When cubic Ba1 Eu1 Hf1 O6 Zr1 (space group F-43m) is calculated with HSE (remark: the magnetic order is undecided), the magnetic moment per formula unit is 7.0 μB.

When trigonal Bi1 Ta2 (space group P-3m1) is calculated with r²SCAN+rVV10, the magnetic moment per formula unit is 0.00 μB.

We ran r²SCAN on trigonal Ca9 O2 Sn3 (space group P-3m1) and found that its magnetic moment per formula unit is 0.00 μB.

We ran r²SCAN on orthorhombic Cr2 Li1 O6 Sb1 (space group Pmn2<sub>1</sub>) and found that its magnetic moment per formula unit is 0.00 μB.

We ran r²SCAN on tetragonal Ba1 F6 Hf1 (space group P4<sub>2</sub>/mcm) and found that its magnetic moment per formula unit is 0.00 μB.

We ran r²SCAN on hexagonal Ce3 Nb2 Si3 (space group P6<sub>3</sub>/mcm) (remark: the magnetic order is undecided) and found that its magnetic moment per formula unit is 2.02 μB.

We ran r²SCAN on tetragonal Ni2 Sn2 Th1 (space group P4/nmm) and found that its magnetic moment per formula unit is 0.00 μB.

We ran PBEsol+U on cubic F3 Ni1 (space group Pm-3m) (remark: another spin order may be lower) and found that its magnetic moment per formula unit is 0.99 μB.

We ran r²SCAN+rVV10 on rhombohedral As1 Na1 Te2 Zr2 (space group R-3m) and found that its magnetic moment per formula unit is 0.00 μB.

We ran r²SCAN on PdTa4S8 (space group P63/mmc) and found that its magnetic moment per formula unit is 1.23 μB.

When Mg7CrO2(O2)7 (space group P1) is calculated with r²SCAN, the magnetic moment per formula unit is 0.00 μB.

We ran r²SCAN+rVV10 on orthorhombic Mg1 O5 V2 (space group Cmcm) and found that its magnetic moment per formula unit is 0.00 μB.

We ran r²SCAN+U on triclinic BaPuO<sub>4</sub>(OH)·H<sub>2</sub>O (space group P-1) and found that its magnetic moment per formula unit is 0.00 μB.

When monoclinic Hf2 Te4 V1 (space group C2/m) is calculated with r²SCAN+rVV10, the magnetic moment per formula unit is 0.00 μB.

When orthorhombic Br2 Ca3 Ge1 (space group Immm) is calculated with r²SCAN+rVV10, the magnetic moment per formula unit is 0.00 μB.

When monoclinic Fe2 La3 O10 (space group C2/m) is calculated with r²SCAN, the magnetic moment per formula unit is 7.00 μB.